| compound | symmetry | system | method | remark | result |
|---|---|---|---|---|---|
| indium titanium oxide In₂Ti₂O₇ | No. 12 | chlorine-for-oxygen substitution (Cl_O), Wyckoff 8j, x = 0.23, y = 0.17, z = 0.21 | DFT-HSE06 | further charges may be stable | E(1+/0) - E_VBM 4.00 eV; E_CBM - E(1+/0) 0.86 eV |
| luzonite-type In₀.₇₅Ga₀.₂₅As | No. 215 | arsenic-on-indium antisite defect (As_In) | r²SCAN+rVV10 with HSE06 band edges | further charges may be stable | E(2+/1+) - E_VBM 0.32 eV; E_CBM - E(2+/1+) 0.26 eV |
| MgSO4 | Pnma | Li on Mg's site | DD-RSH-CAM | further charges may be stable | E(0/1−) - E_VBM 2.74 eV; E_CBM - E(0/1−) 8.10 eV |
| strontium bismuth oxide Sr₂Bi₂O₇ | No. 74 | lithium-for-strontium substitution (Li_Sr), crystallographic site 4a located at 0, 0, 0 | DD-RSH-CAM | - | E(1+/0) - E_VBM 1.55 eV; E_CBM - E(1+/0) 1.10 eV; E(0/1−) - E_VBM 2.00 eV; E_CBM - E(0/1−) 0.65 eV |